trigonal Zr2YN3 (P-3m1) | r2SCAN | n(Y 4d) per atom summed over filled states: 1.6 | barycentre of the filled part of the Y 4d band referenced to the Fermi energy: -4.03 eV | n(Zr 4d) per atom summed over filled states: 2.4 | barycentre of the filled part of the Zr 4d band referenced to the Fermi energy: -4.21 eV | n(N 2p) per atom summed over filled states: 4.1 | barycentre of the filled part of the N 2p band referenced to the Fermi energy: -4.74 eV
Yb2Cu2In (P4/mbm) | r2SCAN | n(Yb 5d) per atom summed over filled states: 2.0 | barycentre of the filled part of the Yb 5d band referenced to the Fermi energy: -2.72 eV | n(Yb 4f) per atom summed over filled states: 13.7 | barycentre of the filled part of the Yb 4f band referenced to the Fermi energy: -0.34 eV | n(Cu 3d) per atom summed over filled states: 9.7 | barycentre of the filled part of the Cu 3d band referenced to the Fermi energy: -3.24 eV
tetragonal Al4Au3Y2Si (P-4m2) | r2SCAN | n(Si 3p) per atom summed over filled states: 3.0 | barycentre of the filled part of the Si 3p band referenced to the Fermi energy: -4.09 eV
Rb2YPuS4 (P2/m) | r2SCAN+rVV10 | n(S 3p) per atom summed over filled states: 4.8 | S 3p-band center vs. VBM (occupied states): -2.86 eV
elpasolite-type N2H8NaCrF6 | r2SCAN+U | n(Cr 3d) per atom summed over filled states: 3.9 | Cr 3d-band center vs. VBM (occupied states): -2.03 eV | n(N 2p) per atom summed over filled states: 4.2 | N 2p-band center vs. VBM (occupied states): -7.83 eV | n(H 1s) per atom summed over filled states: 0.4 | H 1s-band center vs. VBM (occupied states): -7.84 eV
NiInTeO6 (P42nm) | r2SCAN+U | n(Ni 3d) per atom summed over filled states: 8.0 | Ni 3d-band center vs. VBM (occupied states): -3.24 eV | n(In 5s) per atom summed over filled states: 0.5 | In 5s-band center vs. VBM (occupied states): -5.46 eV | n(In 5p) per atom summed over filled states: 0.7 | In 5p-band center vs. VBM (occupied states): -3.92 eV
K4ScNp3Se8 (R-3m) | r2SCAN+rVV10 | n(K 3p) per atom summed over filled states: 6.0 | K 3p-band center vs. VBM (occupied states): -14.49 eV | n(Sc 3d) per atom summed over filled states: 1.5 | n(Np 6d) per atom summed over filled states: 1.9 | n(Np 5f) per atom summed over filled states: 4.2 | Np 5f-band center vs. VBM (occupied states): -0.61 eV
monoclinic EuKGeSe4 (P2_1/m) | r2SCAN+rVV10 | n(K 3p) per atom summed over filled states: 6.0 | barycentre of the filled part of the K 3p band referenced to the Fermi energy: -13.80 eV | n(Eu 5d) per atom summed over filled states: 1.5 | n(Eu 4f) per atom summed over filled states: 6.6 | barycentre of the filled part of the Eu 4f band referenced to the Fermi energy: -0.48 eV | n(Ge 4s) per atom summed over filled states: 1.2
orthorhombic WRhCr2O8 (Cmmm) | r2SCAN+U | n(O 2p) per atom summed over filled states: 4.9 | O 2p-band center vs. VBM (occupied states): -4.24 eV
trigonal MoTa2Te2S4 (P3m1) | r2SCAN+rVV10 | n(Ta 5d) per atom summed over filled states: 3.8 | n(Mo 4d) per atom summed over filled states: 5.5 | barycentre of the filled part of the Mo 4d band referenced to the Fermi energy: -2.21 eV | n(Te 5s) per atom summed over filled states: 1.8 | barycentre of the filled part of the Te 5s band referenced to the Fermi energy: -11.21 eV | n(Te 5p) per atom summed over filled states: 4.0
tetragonal Al3Ga4MgSr2 (P-4m2) | r2SCAN | n(Ga 4s) per atom summed over filled states: 1.2 | barycentre of the filled part of the Ga 4s band referenced to the Fermi energy: -6.47 eV | n(Ga 4p) per atom summed over filled states: 2.6 | barycentre of the filled part of the Ga 4p band referenced to the Fermi energy: -2.60 eV | n(Al 3p) per atom summed over filled states: 2.3 | barycentre of the filled part of the Al 3p band referenced to the Fermi energy: -3.25 eV
orthorhombic ZnY2As (Amm2) | r2SCAN | n(Y 4d) per atom summed over filled states: 2.3 | barycentre of the filled part of the Y 4d band referenced to the Fermi energy: -1.98 eV | n(Zn 3d) per atom summed over filled states: 9.9 | barycentre of the filled part of the Zn 3d band referenced to the Fermi energy: -7.47 eV | n(As 4s) per atom summed over filled states: 1.6 | barycentre of the filled part of the As 4s band referenced to the Fermi energy: -11.66 eV
monoclinic C14H12CuN6NiO2 (C2/c) | r2SCAN+rVV10 | n(Cu 3d) per atom summed over filled states: 9.2 | Cu 3d-band center vs. VBM (occupied states): -2.27 eV | n(Ni 3d) per atom summed over filled states: 8.6 | Ni 3d-band center vs. VBM (occupied states): -1.61 eV | n(C 2p) per atom summed over filled states: 2.7 | C 2p-band center vs. VBM (occupied states): -4.80 eV
rhombohedral Hg (R-3m) | r2SCAN | n(Hg 5d) per atom summed over filled states: 10 | barycentre of the filled part of the Hg 5d band referenced to the Fermi energy: -7.15 eV
orthorhombic Ga2SrB2O7 (Cmcm) | r2SCAN | n(Ga 4s) per atom summed over filled states: 0.5 | Ga 4s-band center vs. VBM (occupied states): -5.28 eV | n(Ga 4p) per atom summed over filled states: 0.8 | Ga 4p-band center vs. VBM (occupied states): -3.18 eV | n(B 2p) per atom summed over filled states: 1.1 | B 2p-band center vs. VBM (occupied states): -4.48 eV
orthorhombic GaLaSr2O5 (Fmmm) | r2SCAN | n(La 5d) per atom summed over filled states: 1.2 | La 5d-band center vs. VBM (occupied states): -2.40 eV | n(La 4f) per atom summed over filled states: 0.2 | La 4f-band center vs. VBM (occupied states): -1.51 eV | n(Ga 4s) per atom summed over filled states: 0.5 | Ga 4s-band center vs. VBM (occupied states): -5.42 eV
tetragonal MoSnInO6 (P4_2nm) | r2SCAN+U | n(Sn 5p) per atom summed over filled states: 0.8 | Sn 5p-band center vs. VBM (occupied states): -4.50 eV | n(Mo 4d) per atom summed over filled states: 3.4 | Mo 4d-band center vs. VBM (occupied states): -3.93 eV | n(O 2p) per atom summed over filled states: 4.9 | O 2p-band center vs. VBM (occupied states): -2.94 eV
NaTlCa2Cl6 (R3) | r2SCAN+rVV10 | n(Tl 6s) per atom summed over filled states: 2.0 | Tl 6s-band center vs. VBM (occupied states): -2.78 eV | n(Tl 6p) per atom summed over filled states: 0.7 | n(Cl 3p) per atom summed over filled states: 5.7 | Cl 3p-band center vs. VBM (occupied states): -1.72 eV
Cu2PtSn (Pmmn) | r2SCAN | n(Sn 5p) per atom summed over filled states: 3.0 | barycentre of the filled part of the Sn 5p band referenced to the Fermi energy: -4.47 eV
Sr6MgZn2 (Immm) | r2SCAN | n(Zn 3d) per atom summed over filled states: 10 | barycentre of the filled part of the Zn 3d band referenced to the Fermi energy: -7.24 eV
orthorhombic Sn3CoFe2 (Cmmm) | r2SCAN | n(Fe 3d) per atom summed over filled states: 6.8 | barycentre of the filled part of the Fe 3d band referenced to the Fermi energy: -3.01 eV | n(Co 3d) per atom summed over filled states: 7.9 | barycentre of the filled part of the Co 3d band referenced to the Fermi energy: -2.71 eV | n(Sn 5s) per atom summed over filled states: 1.5 | barycentre of the filled part of the Sn 5s band referenced to the Fermi energy: -8.02 eV
Y3CoAu (C2/m) | r2SCAN | n(Y 4d) per atom summed over filled states: 2.1 | barycentre of the filled part of the Y 4d band referenced to the Fermi energy: -1.68 eV | n(Co 3d) per atom summed over filled states: 7.9 | barycentre of the filled part of the Co 3d band referenced to the Fermi energy: -1.80 eV | n(Au 5d) per atom summed over filled states: 9.6 | barycentre of the filled part of the Au 5d band referenced to the Fermi energy: -5.06 eV
monoclinic Mg3LaGe2 (C2/m) | r2SCAN | n(Ge 4p) per atom summed over filled states: 3.7 | barycentre of the filled part of the Ge 4p band referenced to the Fermi energy: -2.87 eV
monoclinic C10H22Cl2CuN2 (C2) | r2SCAN+rVV10 | n(C 2p) per atom summed over filled states: 3.0 | C 2p-band center vs. VBM (occupied states): -5.33 eV | n(Cl 3p) per atom summed over filled states: 5.6 | Cl 3p-band center vs. VBM (occupied states): -1.93 eV